{"formula": "Ba4IrPt3", "sg": "P-3m1", "xc": "r²SCAN", "conventional cell volume (Z = 1) [Å³]": 242.0}
{"formula": "Sc5GeTe4", "sg": "I4/m", "xc": "PET-OMat-S (machine-learned potential)", "conventional cell volume [Å³]": 497.9, "number of formula units Z": 2}
{"formula": "PuS2O9", "sg": "P-1", "xc": "r2SCAN+U", "conventional cell volume (Z = 2) [Å³]": 338.4, "volume per atom [Å³]": 14.10}
{"formula": "SbS", "sg": "P63/mmc", "xc": "GGA-PBEsol", "conventional cell volume (4 atoms) [Å³]": 86.95}